Simulation summary

compound & symmetry & method & result & observed \\
\hline
Ba2MnHfSe5 & Cmc2_1, #36 & r2SCAN+rVV10 & ΔE_hull 34 meV per atom; energy of cohesion 4.92 eV per atom; calculated density 5.96 g/cm^3; formation energy with SOC -1.794 eV per atom & - \\
calciborite (CaB2O4) & Pccn & r²SCAN & ΔE_hull 0.0 meV per atom; energy of cohesion 6.62 eV per atom; calculated density 2.88 g/cm^3 & density 2.88 g/cm³ (calciborite, directly measured, natural mineral) \\